Rb2TiO3 (space group Cmce)
functional: DFT-r2SCAN
self-trapped electron level depth: 1.69 eV
electron self-trapping energy: 0.60 eV
small electron polaron binding energy on a metal or metalloid site: 0.60 eV